orthorhombic Ba$_{2}$SnGe (Amm2, orthorhombic) / LDA / conventional cell volume 271.2 Å³ / number of formula units Z 2 / volume per atom 33.90 Å³